Computed values

According to r²SCAN, monoclinic Sr₂UNpN₆ in C2/m, no. 12 has an unscreened Drude plasma energy of 2.69 eV, a minimum unscreened plasma energy over polarizations of 1.95 eV, a lowest-energy plasmon of 1.05 eV, an extent of the optically clear region above the plasmon energy of 0.37 eV, a total solar absorptance of an opaque surface of 66 % and a luminous transmittance of a 10 nm thick film of 42 %.

According to r²SCAN, trigonal Ni₂RhSb₆ in P3̄1m, no. 162 has a volume-normalised absorption cross-section of a small spherical particle in water over 400–700 nm of 8.4 μm²/μm³ and a volume-normalised absorption cross-section of a small spherical particle in water over 700–1350 nm of 2.5 μm²/μm³.

According to r²SCAN, monoclinic ZrMnFe in Pm, no. 6 has a volume magnetization μ0M of 0.52 T and a degree of spin polarisation at the Fermi energy of 13 %.

According to r²SCAN with HSE06 band edges, an O antisite on the S site in hexagonal Sc₂O₂S in P6₃/mmc, no. 194 (in the growth that favours it most) has a formation energy E_f of the defect with charge 0 for a Fermi level at the top of the valence band of 1.39 eV.

At the r²SCAN+rVV10 level, orthorhombic CsCuCm₂S₄ in Cmcm, no. 63 shows a principal component of the electric field gradient at the cesium site of -5.29 ×10²¹ V/m², a cesium electric field gradient (EFG) asymmetry parameter of 0.74, an absolute value of eQV_zz/h at the cesium nucleus of 0.439 MHz, a highest-frequency Cs NQR line of 0.089 MHz, a principal component of the electric field gradient at the copper site of -2.73 ×10²¹ V/m² and a copper electric field gradient (EFG) asymmetry parameter of 0.35.

At the r²SCAN+U level, monoclinic NaCu₂MnCl₆ in C2/c, no. 15 shows an electronic DOS at the Fermi energy of 0.51 per eV per atom.

At the r²SCAN level, orthorhombic La₃Al₉Ge₂ in Immm, no. 71 shows an ε″ (interband, 0.5 eV) of 109, an ε″ (interband, 0.75 eV) of 78, an ε″ (interband, 1 eV) of 59, an ε″ (interband, 1.25 eV) of 45, an ε″ (interband, 1.5 eV) of 35 and an ε″ (interband, 2 eV) of 26.

At the r²SCAN+rVV10 level, the ZrH₂(101) [I4/mmm]/ZrSiS(001) [P4/nmm] interface, fit 2 shows a work of separation W_sep of 1.18 J m-2, a smallest cross-interface atomic separation of 2.42 Å and a ΔΦ (ZrH₂ relative to ZrSiS) of -1.19 eV.

According to r²SCAN+U+rVV10, monoclinic TlYFeCl₆ in C2, no. 5 has an on-site magnetic moment m_Fe of 3.63 Bohr magnetons.

According to r²SCAN, Na8SnP4 in Fd-3m has an n-type DOS effective mass of 0.21 m_0, a conduction band effective density of states Nc at room temperature of 2.4e+18 cm⁻³, a gap to the next-higher conduction band of 0.62 eV, a hole effective mass mh* of 2.9 m_0, a hole density-of-states effective mass of 11 m_0 and a valence-band effective DOS at room temperature of 8.5e+20 cm⁻³.

At the r²SCAN level, triclinic ZnAl₂Se₃S in P1, no. 1 shows a cell volume per atom of 23.4 Å3/atom.

According to r²SCAN, tetragonal TbCu₂Si₂ in I4/mmm, no. 139 has an average partial charge on terbium by Bader partitioning of 1.59 e, an average partial charge on copper by Bader partitioning of -0.31 e and an average partial charge on silicon by Bader partitioning of -0.48 e.

According to r²SCAN, MoFe₂ Laves phase in P6₃/mmc, no. 194 has a G-modulus of 107 GPa, an elastic modulus (E) of 273 GPa, a Poisson's ratio σ of 0.28, a theoretical density of 8.81 g/cc, a bulk modulus of 203 GPa and a Ranganathan–Ostoja-Starzewski anisotropy index of 0.02.

At the r²SCAN+rVV10 level, Ag3Cr(NH3)6(CN)6·2H2O in P-1 shows a depth of the opposite-spin VBM below the overall VBM of 0.00 eV and an E_CBM(opposite spin) − E_CBM of 0.00 eV.

According to r²SCAN, monoclinic Mg₂Pd₃As₂ in C2/m, no. 12 has a cell volume per atom of 16.9 Å3/atom.

At the HSE level, Zn2TiO4 in C2/m shows a computed energy gap of 3.98 eV. In the lab, Zn2TiO4 (cubic inverse spinel, Fd-3m) shows an optical gap of 3.56 eV (direct Tauc plot, phase assigned within multiphase powder, diffuse reflectance Tauc plot).